Calculated properties

- BaAu3Sn4 in P4/mmm: r2SCAN states at the Fermi level 0.37 per eV per atom
- Au<sub>2</sub>MoPd<sub>2</sub> in P-3m1: r2SCAN states at the Fermi level 0.85 per eV per atom